DFT results

Compound  Space group  Case  Theory  Result  measured
(100)-oriented Ru₂SeS₃ surface  P2₁  top layer SeS, then 2 Ru, from the bulk band edges  HSE06 hybrid DFT  surface ionization energy 5.79 eV  -
Sn₂Cd₂As₃P  C2  -  r2SCAN+rVV10  density 5.47 g/cm³; energy above competing phases 2 meV/atom; cohesive energy 2.95 eV/atom  -
GaZnCu₄TiSc  P4/mmm  -  r2SCAN meta-GGA  field gradient Vzz (Sc) -0.92 ×10²¹ V/m²; field gradient's asymmetry (Sc) 0.00; quadrupole coupling size (Sc) 4.89 MHz; highest NQR line (Sc) 1.05 MHz; field gradient Vzz (Ti) 1.17 ×10²¹ V/m²; field gradient's asymmetry (Ti) 0.00  -
Cu3N  Pm-3m  +3% uniaxial strain along [111], other dimensions held  HSE06 hybrid DFT  theoretical smallest direct gap 1.696 eV; energy relative to the unstrained cell 5.490 meV/atom; uniaxial stress, positive in tension 4.134 GPa  Cu3N (Pm-3m): smallest direct gap 1.79 eV (direct Tauc gap, N-rich film sputtered in pure N2 at 3.5 Pa, surface oxidised, transmission)